Ni5 Pt2 [C2/c, monoclinic] / r²SCAN + spin-orbit coupling / m_orb(Pt) for M ∥ b 0.088 μ_B
Co2 N1 Ni1 Pd1 [P4/mmm, tetragonal] / r²SCAN + spin-orbit coupling / mL(Ni) with spins along the c direction 0.048 μ_B / mL(N) with spins along the c direction 0.004 μ_B / Co orbital moment for magnetization along the a axis 0.065 μ_B / Ni orbital moment for magnetization along the a axis 0.026 μ_B